Computed values

| Crystal | Symmetry | Functional | Result |
|---|---|---|---|
| 3C-SiC | F-43m | PBEsol+D3 | unit-cell volume 82.58 Å³; number of atoms in the cell 8 |
| LiScSSe | No. 9 | PET-OMat-S (machine-learned potential) | unit-cell volume (Z = 4) 399.5 Å³ |
| SnPbS2 | No. 227 | GGA-PBEsol | unit-cell volume (Z = 16) 1576 Å³ |
| LiLaSnP2 | No. 36 | r²SCAN | unit-cell volume (20 atoms) 483.4 Å³ |
| rock-salt strontium monosulfide | No. 225 | GGA-PBE | unit-cell volume (Z = 4) 224.5 Å³; volume per atom 28.06 Å³ |
| Mo2IrNi | Pmmm | GGA-PBEsol | unit-cell volume (Z = 1) 54.84 Å³ |
| BiIn2WO8 | No. 65 | r²SCAN | unit-cell volume 312.0 Å³; number of atoms in the cell 24 |
| ScRh2In | No. 123 | r²SCAN | unit-cell volume (4 atoms) 65.20 Å³; volume per atom 16.30 Å³ |